With r2SCAN, we obtain for CaScPd2As2 (space group P6_3/mmc) an energy above hull of 48 meV/atom, a cohesive energy of 4.43 eV/atom, a states at Fermi level of 0.30 per eV per atom, an unenhanced Sommerfeld coefficient of 4.20 mJ/(mol K²) and a density of 6.48 g/cm³.

Calculations on NbAlB4 (space group P6/mmm) with r2SCAN yield an energy above hull of 22 meV/atom, a cohesive energy of 6.21 eV/atom, a states at Fermi level of 0.12 per eV per atom, an unenhanced Sommerfeld coefficient of 1.68 mJ/(mol K²) and a density of 5.10 g/cm³.

With PBEsol+DMFT, we obtain for TiAl3-type Pd3In (space group I4/mmm) (+2.4% shear strain between [100] and [001]) an electronic heat capacity coefficient γ of 2.912 mJ/(mol K²).

With r2SCAN, we obtain for Sr2IrO4 (space group I41/acd) an isochoric heat capacity (50 K) of 33.6 J/(mol K), an isochoric heat capacity (100 K) of 77.0 J/(mol K), an isochoric heat capacity (200 K) of 124.6 J/(mol K), an isochoric heat capacity (298 K) of 146.3 J/(mol K), an isochoric heat capacity (600 K) of 165.9 J/(mol K) and an isochoric heat capacity (1000 K) of 171.5 J/(mol K).

With r2SCAN, we obtain for Ca2PdAg (space group P2_1/m) an energy above hull of 0.0 meV/atom, a cohesive energy of 3.29 eV/atom, a states at Fermi level of 0.41 per eV per atom, an unenhanced Sommerfeld coefficient of 3.88 mJ/(mol K²) and a density of 4.91 g/cm³.

With r2SCAN, we obtain for Ca6AgGa5 (space group Cmmm) an energy above hull of 50 meV/atom, a cohesive energy of 2.91 eV/atom, a states at Fermi level of 0.53 per eV per atom, an unenhanced Sommerfeld coefficient of 14.9 mJ/(mol K²) and a density of 3.95 g/cm³.

Calculations on C6H10CdCl4N2 (space group P2_1/c) with r²SCAN+rVV10 yield a vibrational entropy (50 K) of 46 J/(mol K), a vibrational entropy (100 K) of 122 J/(mol K), a vibrational entropy (200 K) of 242 J/(mol K), a vibrational entropy (298 K) of 336 J/(mol K), a vibrational entropy (600 K) of 554 J/(mol K) and a vibrational entropy (1000 K) of 766 J/(mol K).

Calculations on Cu6Sn5 with platinum occupying 2 out of 12 copper sites with r2SCAN yield a volume change on forming from the elements of -6.10 %, a heat of formation of -0.163 eV/atom and an energy above competing phases of 0.0083 eV/atom.

Calculations on V2MoSe2Te4 (space group P3m1) with PBEsol+DMFT yield an electronic heat capacity coefficient γ of 41.067 mJ/(mol K²).

With r2SCAN, we obtain for La2Au3Sn6 (space group I4mm) an energy above hull of 40 meV/atom, a cohesive energy of 3.96 eV/atom, a states at Fermi level of 0.42 per eV per atom, an unenhanced Sommerfeld coefficient of 11.0 mJ/(mol K²), a density of 9.19 g/cm³ and a formation energy with spin-orbit coupling of -0.541 eV/atom. Experiment gives La2Au3Sn6 (La2Zn3Ge6 type, Cmcm) a Sommerfeld coefficient of 1.18 mJ/(mol K²) (polycrystal, from C/T fit at 0.4-4 K, specific heat).

With r²SCAN+rVV10, we obtain for amorphous C85B15 at 3.274 g/cm³ (remark: a learned potential made the glass; the glass is under strong stress) a vibrational entropy at 300 K of 0.453 k_B per atom and a zero-point energy of 168 meV/atom.

With PBEsol+DMFT, we obtain for MgRhNi2C (space group P4/mmm) (on the lattice of MgCoNi2C) an electronic heat capacity coefficient γ of 4.375 mJ/(mol K²).

Calculations on Ni4B (space group R-3m) with PBEsol+DMFT yield an electronic heat capacity coefficient γ of 22.015 mJ/(mol K²).

With PBEsol+DMFT, we obtain for TiSe (space group Pnma) an electronic heat capacity coefficient γ of 3.228 mJ/(mol K²).

With PBEsol, we obtain for chalcopyrite CdSiP2 a mean linear thermal expansion coefficient at 300 K of 4.168 10⁻⁶/K, a mean Grüneisen parameter at 300 K of 0.612, a heat capacity at constant pressure at 300 K of 85.52 J/(mol K) and an entropy at 298.15 K of 107.72 J/(mol K). In experiments on it, the linear thermal expansion coefficient is 11 10⁻⁶/K (along a, 300 to 570 K) and the standard entropy is 122.2 J/(mol K).

Calculations on Y2Fe3Ga9 (space group Cmcm) with r2SCAN yield an energy above hull of 50 meV/atom, a cohesive energy of 3.76 eV/atom, a states at Fermi level of 0.38 per eV per atom, an unenhanced Sommerfeld coefficient of 12.6 mJ/(mol K²) and a density of 7.13 g/cm³.